Computed values

MS1 gives GaPt2Sc3 (space group P4/mmm, No. 123) a unit-cell volume (Z = 1) of 108.4 Å³ and a volume per atom of 18.07 Å³.
DFT-LDA predicts that BaGaPd2 (space group R-3m, No. 166) has a unit-cell volume (hexagonal axes, 12 atoms) of 266.1 Å³.
DFT (PBEsol) predicts that ErIrSi3 (space group I4mm, No. 107) has a unit-cell volume (10 atoms) of 167.7 Å³ and a volume per atom of 16.77 Å³.
r2SCAN meta-GGA gives BeCu2SnTe4 (space group I-4) a unit-cell volume of 433.0 Å³ and a number of atoms in the cell of 16.
PET-OMat-S (machine-learned potential) predicts that Hf4S5Se2Te (space group Cm) has a unit-cell volume of 603.6 Å³, a number of formula units Z of 2 and a volume per atom of 25.15 Å³.
DFT (PBEsol) gives Al2AsGa2N3 (space group Cm, No. 8) a unit-cell volume (Z = 2) of 216.1 Å³.
rigid-ion Morse (force field) predicts that Mg4O8SiSn (space group F-43m, No. 216) has a unit-cell volume of 603.1 Å³, a number of atoms in the cell of 56 and a volume per atom of 10.77 Å³.
PBE+D3(BJ) predicts that S7SeTa3V (space group P3m1, No. 156) has a unit-cell volume (12 atoms) of 217.2 Å³ and a volume per atom of 18.10 Å³.
PBE+D3 predicts that Ni2MnIn (space group Fm-3m) has a unit-cell volume of 215.4 Å³ and a number of atoms in the cell of 16.
rVV10 predicts that AlAuCl4 (space group R-3m, No. 166) has a unit-cell volume (hexagonal axes) of 400.1 Å³ and a number of formula units Z of 3.
PET-OMAD-S (machine-learned potential) gives GePb2Si (space group I2_12_12_1, No. 24) a unit-cell volume (16 atoms) of 483.2 Å³ and a volume per atom of 30.20 Å³.
BEEF-vdW predicts that Mg4Al3GaTe4Se6 (space group Cm) has a unit-cell volume of 980.7 Å³, a number of formula units Z of 2 and a volume per atom of 27.24 Å³.
DFT (PBEsol) gives BiTaO4 (bismuth orthotantalate) (space group I4_1/amd, No. 141) a unit-cell volume of 375.6 Å³, a number of atoms in the cell of 24 and a volume per atom of 15.65 Å³.
r2SCAN+rVV10 predicts that Rb2Se2Te (space group Cmc2_1, No. 36) has a unit-cell volume (20 atoms) of 689.8 Å³.
r2SCAN meta-GGA gives MgO (space group F-43m) a unit-cell volume of 95.12 Å³ and a number of atoms in the cell of 8.
r2SCAN meta-GGA predicts that InGaP2 (space group Cm) has a unit-cell volume of 366.6 Å³ and a number of atoms in the cell of 16.